First-principles data

TiNi2Pd6 (C2/m) / DFT (r2SCAN) / formation energy: -0.26 eV atom⁻¹
LiEuW2O8 (P2/c) / DFT (r2SCAN) / formation energy: -2.59 eV atom⁻¹
Pd5Au2Zn (I4/mmm, no. 139) / DFT (r2SCAN) / formation energy: -0.21 eV atom⁻¹
Zr3CTe (Cmcm) / DFT (r2SCAN) / formation energy: -0.90 eV atom⁻¹
SrNp4O12 (C2/m, no. 12) / DFT (r2SCAN) / formation energy: -3.16 eV atom⁻¹
Na5Co3F12 (P-62m, no. 189) / r2SCAN+U / formation energy: -2.65 eV atom⁻¹
Co2Ni3Pt3 (Pmmm, no. 47) / DFT (r2SCAN) / formation energy: -0.11 eV atom⁻¹
Na2SiO3 (Cmc21), on the r2SCAN structure / RPA / formation energy: -2.62 eV atom⁻¹ [observed: formation enthalpy -1554.9 kJ/mol (298 K)]
CaLaC (C2/m, no. 12) / DFT (r2SCAN) / formation energy: -0.18 eV atom⁻¹
ScAlCO (R-3m, no. 166) / DFT (r2SCAN) / formation energy: -1.95 eV atom⁻¹
MnAl2I8 (C2/m, no. 12) / r2SCAN+U+rVV10 / formation energy: -0.77 eV atom⁻¹
NdPt2AlSi (P4/nmm, no. 129) / DFT (r2SCAN) / formation energy: -1.21 eV atom⁻¹